Computed values

| formula | symmetry | theory | result |
|---|---|---|---|
| cubic W3V | Fm-3m | r²SCAN+SOC | volume 15.2 Å³ per atom |
| trigonal BaCaNiF6 | P-31c | hybrid DFT (HSE06) | theoretical least direct gap 6.59 eV |